Calculated properties

formula	space group	functional	result
MgZn2O3	P3m1, no. 156	DFT-PBEsol	unit cell volume (Z = 2) 142.3 Å³
HfZr2N3	P-3m1, no. 164	DFT-PBE	unit cell volume (Z = 1) 71.72 Å³